Cu<sub>2</sub>Si (space group Immm) by vdW-DF2 (remark: doubtful: it relaxed to a cell whose proportions differ from the given one's by over 8%) → average DOS within approximately ±0.2 eV of the Fermi level 0.323 states/eV per atom, average electron speed at the Fermi level 9.134 10⁵ m/s, G<sub>H</sub> 15.23 GPa, isotropic Young's modulus in the Voigt–Reuss–Hill (VRH) scheme 42.90 GPa, Hill-averaged Poisson ratio 0.408, aggregate compressional wave velocity V<sub>P</sub> 3.998 km s⁻¹
LuZrGe (space group P4/nmm), fixed ScZrGe cell by HSE → average DOS within approximately ±0.2 eV of the Fermi level 0.437 states/eV per atom
TiRuFeAl (space group F-43m), (110) slab, thickness t = 8.4 Å by r²SCAN (remark: doubtful) → average DOS within approximately ±0.2 eV of the Fermi level 0.578 states/eV per atom, spin polarization around the Fermi energy -32.34 %, largest local magnetic moment (spin contribution) 2.832 μB
La<sub>4</sub>RuNi<sub>3</sub> (space group Pmm2), fixed La<sub>4</sub>RuAu<sub>3</sub> cell by r²SCAN → average DOS within approximately ±0.2 eV of the Fermi level 0.898 states/eV per atom
YInSc<sub>2</sub>Te<sub>2</sub> (space group P4mm), -0.8% (001) biaxial strain by WC → average DOS within approximately ±0.2 eV of the Fermi level 1.046 states/eV per atom
Ag<sub>5</sub>Pd<sub>3</sub>Al (space group Imm2), -2.4% (010) biaxial strain by OFR2 → average DOS within approximately ±0.2 eV of the Fermi level 0.281 states/eV per atom
V<sub>2</sub>Al (space group Cmcm), +2% (010) biaxial strain by HISS → average DOS within approximately ±0.2 eV of the Fermi level 0.525 states/eV per atom, E<sub>strained</sub> − E<sub>unstrained</sub> 7.451 meV atom⁻¹, mean in-plane normal stress in the tension-positive convention 4.176 GPa
La<sub>2</sub>CuGaSb (space group P4/mmm) by GGA-PBEsol → average DOS within approximately ±0.2 eV of the Fermi level 0.696 states/eV per atom, G<sub>H</sub> 19.35 GPa, isotropic Young's modulus in the Voigt–Reuss–Hill (VRH) scheme 52.36 GPa, elastic tensor component C<sub>11</sub> 82.01 GPa, elastic tensor component C<sub>12</sub> 50.83 GPa, elastic tensor component C<sub>13</sub> 25.53 GPa
L12 AlCo<sub>3</sub>, under biaxial strain of +3% in the (001) plane, other dimensions fixed by GGA-PBEsol → average DOS within approximately ±0.2 eV of the Fermi level 1.642 states/eV per atom, average electron speed at the Fermi level 1.498 10⁵ m/s, spin polarization around the Fermi energy -85.26 %, largest local magnetic moment (spin contribution) 1.398 μB, magnetocrystalline anisotropy energy E<sub>MCA</sub> (positive favors an easy axis) 0.023 meV atom⁻¹, uniaxial magnetocrystalline anisotropy constant K<sub>u</sub> (positive for easy axis) 0.312 MJ/m³
BaAuNiSn<sub>2</sub> (space group P4/nmm), (100) slab, thickness t = 7.0 Å by GGA-PBEsol → average DOS within approximately ±0.2 eV of the Fermi level 0.732 states/eV per atom
Nb<sub>2</sub>Ta<sub>5</sub> (space group R-3m) by r²SCAN → average DOS within approximately ±0.2 eV of the Fermi level 1.292 states/eV per atom
Lu2SbTe (space group P4/mmm) by HSE → average DOS within approximately ±0.2 eV of the Fermi level 0.267 states/eV per atom, average electron speed at the Fermi level 9.600 10⁵ m/s
In<sub>3</sub>AlN<sub>3</sub>Sb (space group P3m1), fixed In<sub>3</sub>AlN<sub>3</sub>As cell by r²SCAN → average DOS within approximately ±0.2 eV of the Fermi level 0.113 states/eV per atom
MoPt<sub>5</sub> (space group Cmmm), (010) slab, thickness t = 17.7 Å by mBEEF → average DOS within approximately ±0.2 eV of the Fermi level 1.199 states/eV per atom
WMoCrC<sub>3</sub> (space group P3m1), (11-20) slab, thickness t = 7.1 Å by HSE → average DOS within approximately ±0.2 eV of the Fermi level 0.305 states/eV per atom
GeBi<sub>2</sub>Se<sub>4</sub> (space group R-3m), -0.8% (0001) biaxial strain by OFR2 → average DOS within approximately ±0.2 eV of the Fermi level 0.447 states/eV per atom
Co4ZrTaSi4 (space group Cmmm) by rev-vdW-DF2 → average DOS within approximately ±0.2 eV of the Fermi level 0.482 states/eV per atom
TiNbV<sub>2</sub>N<sub>4</sub> (space group P4/mmm), -2% (110) biaxial strain by MVS → average DOS within approximately ±0.2 eV of the Fermi level 0.673 states/eV per atom
PdCu (space group C2/m), fixed PdAu cell by HSE → average DOS within approximately ±0.2 eV of the Fermi level 0.250 states/eV per atom, average electron speed at the Fermi level 8.456 10⁵ m/s
Ba<sub>2</sub>SrMg (space group F-43m) by AM05+SOC (remark: doubtful) → average DOS within approximately ±0.2 eV of the Fermi level 1.149 states/eV per atom, average electron speed at the Fermi level 2.470 10⁵ m/s
Co<sub>7</sub>Ni<sub>3</sub> (space group C2/m) by LDA → average DOS within approximately ±0.2 eV of the Fermi level 1.114 states/eV per atom, spin polarization around the Fermi energy -68.48 %, largest local magnetic moment (spin contribution) 1.606 μB
ZrNiCuSi<sub>2</sub> (space group I-4m2), (100) slab, thickness t = 7.4 Å by HISS+SOC → average DOS within approximately ±0.2 eV of the Fermi level 0.443 states/eV per atom
Pd4Ag (space group R-3m), +2% uniaxial strain along [11-20] by LDA (remark: doubtful: the average over energy may be far from the value at the Fermi level itself, and can even change the other way) → average DOS within approximately ±0.2 eV of the Fermi level 1.718 states/eV per atom
MoRu3Ni2 (space group Amm2), +2% uniaxial strain along [100] by HISS (remark: doubtful: the k-mesh, or the interpolation on it, may be too coarse) → average DOS within approximately ±0.2 eV of the Fermi level 0.661 states/eV per atom
MgFe4Rh5 (space group P4/mmm) by LDA → average DOS within approximately ±0.2 eV of the Fermi level 0.780 states/eV per atom, spin polarization around the Fermi energy -57.71 %, largest local magnetic moment (spin contribution) 3.106 μB
BaCa<sub>2</sub>Zn<sub>2</sub>CdIn (space group R3m) by r²SCAN → average DOS within approximately ±0.2 eV of the Fermi level 0.599 states/eV per atom, G<sub>H</sub> 15.94 GPa, isotropic Young's modulus in the Voigt–Reuss–Hill (VRH) scheme 40.63 GPa, elastic tensor component C<sub>11</sub> 65.22 GPa, elastic tensor component C<sub>12</sub> 28.34 GPa, elastic tensor component C<sub>13</sub> 17.84 GPa
Hf2FeIr2CoGa2 (space group P-4m2) by r²SCAN (remark: doubtful) → average DOS within approximately ±0.2 eV of the Fermi level 0.325 states/eV per atom, spin polarization around the Fermi energy -5.60 %, elastic tensor component C<sub>11</sub> 186.8 GPa, elastic tensor component C<sub>12</sub> 19.63 GPa, elastic tensor component C<sub>13</sub> 106.1 GPa, elastic tensor component C<sub>33</sub> 207.1 GPa
NbWMo (space group C2/m), (100) slab, thickness t = 7.8 Å by r2SCAN+SOC → average DOS within approximately ±0.2 eV of the Fermi level 0.857 states/eV per atom
Ba<sub>2</sub>AgIn<sub>7</sub> (space group P-4m2) by r²SCAN → average DOS within approximately ±0.2 eV of the Fermi level 0.361 states/eV per atom
ZrTiIr (space group Imma), +1% (001) biaxial strain by r²SCAN → average DOS within approximately ±0.2 eV of the Fermi level 0.704 states/eV per atom, E<sub>strained</sub> − E<sub>unstrained</sub> 2.513 meV atom⁻¹, mean in-plane normal stress in the tension-positive convention 2.507 GPa
PdIn (space group P6/mmm) by r²SCAN → average DOS within approximately ±0.2 eV of the Fermi level 0.405 states/eV per atom, total energy with respect to the CsCl structure type 14.95 meV atom⁻¹
Zr3Ti3Ge2Si (space group P-62m), (10-10) surface, 6.1 Å film by GGA-PBEsol → average DOS within approximately ±0.2 eV of the Fermi level 1.334 states/eV per atom